Simulation summary

SrMgCu2 (R-3m) was studied in BLYP, where its conventional cell volume (hexagonal axes) equals 290.6 Å³, its number of atoms in the cell equals 12 and its volume per atom equals 24.21 Å³.

Within r2SCAN meta-GGA, LiCdSb (P6$_{3}$mc) is found to have a unit cell volume (6 atoms) of 147.3 Å³ and a volume per atom of 24.56 Å³.

Within rVV10, Ga$_{4}$Te$_{3}$Se (Pm) is found to have a unit-cell volume of 241.6 Å³ and a number of atoms in the cell of 8.

Within MEAM (force field), MnFe2Ni3 (Pmmm) is found to have a conventional cell volume of 69.41 Å³ and a number of formula units Z of 1.

Within r2SCAN meta-GGA, MgSc$_{2}$WTe$_{6}$ (P-1) is found to have a unit cell volume of 1144 Å³, a number of formula units Z of 4 and a volume per atom of 28.60 Å³.

Within r2SCAN meta-GGA, Ga$_{3}$Al$_{3}$As$_{2}$Sb$_{4}$ (P3m1) is found to have a volume of the conventional unit cell of 325.8 Å³, a number of atoms in the cell of 12 and a volume per atom of 27.15 Å³.

Within r2SCAN meta-GGA, Mg$_{16}$Sb$_{8}$N$_{23}$F (P1) is found to have a unit cell volume of 651.8 Å³ and a number of atoms in the cell of 48.

Within HSE06 hybrid DFT, Ag$_{4}$Ta$_{3}$NbO$_{12}$ (Im-3m) is found to have a conventional cell volume of 495.1 Å³ and a number of atoms in the cell of 40.

L12 NbRu$_{3}$ was studied in DFT (PBE), where its unit-cell volume equals 58.98 Å³ and its number of atoms in the cell equals 4.

Ti$_{4}$PAsBiSb (P2/m) was studied in r2SCAN meta-GGA, where its volume of the unit cell equals 153.8 Å³ and its number of formula units Z equals 1.

CoFe2Ni5 (Cmmm) was studied in EAM (force field), where its cell volume V (Z = 2) equals 177.8 Å³.

Co3Pt2Pd2Ni (P-4m2) was studied in DFT (PBEsol), where its unit cell volume (8 atoms) equals 102.1 Å³ and its volume per atom equals 12.77 Å³.

Within r2SCAN+U+rVV10, Li$_{5}$Cu$_{2}$Fe$_{5}$O$_{12}$ (Imm2) is found to have a conventional cell volume (Z = 2) of 433.9 Å³ and a volume per atom of 9.040 Å³.

Within revPBE+D3, Sb2S3 (R-3m) is found to have a unit-cell volume (hexagonal axes, 15 atoms) of 370.9 Å³.

Within r2SCAN meta-GGA, HfNbNi2 (P-1) is found to have a unit cell volume (Z = 4) of 239.5 Å³.

Within DFT (PBEsol), Ti$_{6}$NbVCo$_{8}$ (I4/mmm) is found to have a unit cell volume of 407.2 Å³ and a number of atoms in the cell of 32.